Calculated properties

According to DFT (r2SCAN), Pt3AgO (P2/m, No. 10) (remark: the magnetic order is undecided) has a net magnetic moment per formula unit of 0.44 μB.
At the r²SCAN+rVV10 level, RhCu2Zn5 (P4/mmm, No. 123) shows a net magnetic moment per formula unit of 0.00 μB.
At the DFT (r2SCAN) level, MgPt (P2_13, No. 198) shows a net magnetic moment per formula unit of 0.00 μB.
According to hybrid DFT (HSE06), lithiotantite (LiTa3O8) has a net magnetic moment per formula unit of 0.00 μB.